DFT results

AlPt [P63/mmc]
functional: LAK
volume of the conventional unit cell: 67.69 Å³
number of formula units Z: 2

Ca2SnSe4 [Pbam]
functional: r²SCAN+rVV10
volume of the conventional unit cell (14 atoms): 362.0 Å³
volume per atom: 25.86 Å³

Bi5SbSe6 [P3m1]
functional: PBE+D3(BJ)
volume of the conventional unit cell: 344.2 Å³
number of formula units Z: 1

Mg2OF2 [P-3m1]
functional: r2SCAN
volume of the conventional unit cell (5 atoms): 53.15 Å³

InScLa2O6 [Fm-3m]
functional: MACE-MPA-0 (machine-learned potential)
volume of the conventional unit cell (40 atoms): 559.9 Å³
volume per atom: 14.00 Å³

RhSbO4 [I41md]
functional: r2SCAN
volume of the conventional unit cell (24 atoms): 268.1 Å³
volume per atom: 11.17 Å³

NbMgSr2O6 [C2/m]
functional: PET-OMat-S (machine-learned potential)
volume of the conventional unit cell (Z = 2): 265.7 Å³

SrZrVGeO [P4/nmm]
functional: r2SCAN
volume of the conventional unit cell: 347.2 Å³
number of formula units Z: 4

Co2NbAs3 [Pnma]
functional: r²SCAN+rVV10
volume of the conventional unit cell (Z = 4): 353.5 Å³

Ac2NiLaO6 [P2/m]
functional: r2SCAN
volume of the conventional unit cell (Z = 1): 158.5 Å³

Ti3NbSi2Ge2 [Pmmm]
functional: PBE
volume of the conventional unit cell: 126.6 Å³
number of atoms in the cell: 8

Ag2CoLa6N [P21/c]
functional: r2SCAN
volume of the conventional unit cell (20 atoms): 556.4 Å³

Nb3RuC2N2 [P3m1]
functional: HSE06
volume of the conventional unit cell: 85.72 Å³
number of atoms in the cell: 8

Ru2ZrHfSb2 [P-4m2]
functional: optB88-vdW
volume of the conventional unit cell: 128.2 Å³
number of formula units Z: 1

In6PSb5 [C222]
functional: Hartree-Fock
volume of the conventional unit cell: 827.9 Å³
number of formula units Z: 2

wurtzite InP [P63mc]
functional: PBE
volume of the conventional unit cell: 105.4 Å³
number of atoms in the cell: 4